Simulation summary

formula, space group, functional, result
Ag (silver), "Fm-3m, cubic", LDA, volume of the unit cell (4 atoms) 64.09 Å³; volume per atom 16.02 Å³
TiTaAl2C4, "C2/m, monoclinic", r²SCAN, unit cell volume 163.5 Å³; number of formula units Z 2
LiSc2TaO6, "R3, rhombohedral", WC, "unit-cell volume (hexagonal axes, Z = 3) 340.9 Å³; volume per atom 11.36 Å³"
Ba2ZrSnO6, Fm-3m, PBE, unit cell volume (40 atoms) 600.2 Å³
ScNi3, "P-4m2, tetragonal", r²SCAN, unit cell volume 153.1 Å³; number of formula units Z 3
NbMo, "R-3m, rhombohedral", PBEsol, "unit cell volume (hexagonal axes, 6 atoms) 100.5 Å³"
CoCuAl3, Cmcm, r²SCAN, cell volume (Z = 4) 279.4 Å³
Cs3RbCdCr3Br12, "R-3, rhombohedral", r2SCAN+rVV10, volume of the conventional unit cell (hexagonal axes) 1817 Å³; number of atoms in the cell 60; volume per atom 30.28 Å³
Gd3BiRu4O14, "R-3m, rhombohedral", r²SCAN, "cell volume (hexagonal axes, Z = 3) 810.5 Å³"
C6H8N2O3, "P-1, triclinic", r2SCAN+rVV10, conventional cell volume (38 atoms) 342.4 Å³
Ga7B3, "C2/m, monoclinic", r²SCAN, unit cell volume (Z = 16) 2616 Å³
Fe5Ru, "Cmmm, orthorhombic", r²SCAN, cell volume (12 atoms) 147.2 Å³
SbSO3F, "P21/m, monoclinic", LDA, volume of the unit cell (Z = 2) 185.1 Å³; volume per atom 15.42 Å³
Ba3Ag2Zn4, C2/m, r²SCAN, unit cell volume (Z = 2) 516.1 Å³
Na4Zn, I4/mmm, HSE06, unit-cell volume (10 atoms) 319.8 Å³
LiAlCr4S8, "F-43m, cubic", r²SCAN, volume of the unit cell 1005 Å³; number of atoms in the cell 56